First-principles data

r²SCAN+rVV10 gives K4La3PaS8 [R-3m] a largest spin moment within a sphere of 1.16 μB.
r²SCAN+U+rVV10 gives AgMoCl6 [P-1] a largest spin moment within a sphere of 1.40 μB.
DFT-r2SCAN gives tetragonal titanium chromium bismuth antimonide Ti10CrBi4Sb [I422] a largest spin moment within a sphere of 2.55 μB.
DFT-r2SCAN predicts that pseudo-hollandite TlCr5S8 has a largest spin moment within a sphere of 2.73 μB.